First-principles data

| formula | space group | system | theory | remark | highest zone-center phonon frequency [cm⁻¹] |
|---|---|---|---|---|---|
| Bi2RuTe4 | R-3m, #166 | - | r²SCAN+rVV10 | without LO-TO splitting | 176 |
| C6H26As2Mn3N8S6 | P-1, #2 | - | r²SCAN+rVV10 | without LO-TO splitting | 3457 |
| ordered NiSn1.25Ge0.75 | P-43m, #215 | under uniaxial strain of +2.4% in the [001] direction, other dimensions fixed | PBEsol | without LO-TO splitting | 210 |
| ordered Hg0.2Zn0.8Te | I-4m2, #119 | applied [100]–[001] shear of +3.6% | Stillinger-Weber (force field) | without LO-TO splitting | 276 |
| Sn2IF3 | Cmcm, #63 | - | r2SCAN | has imaginary modes; without LO-TO splitting | 385 |
| Pb3Sn2HgTe6 | C2/m, #12 | - | r2SCAN | without LO-TO splitting | 111 |
| ordered Sn0.25Si0.75 | Imm2, #44 | [001] axis strained uniaxially by -0.8% | r2SCAN | without LO-TO splitting | 470 |
| BiO2 | I41/amd | - | r2SCAN | has imaginary modes; without LO-TO splitting | 487 |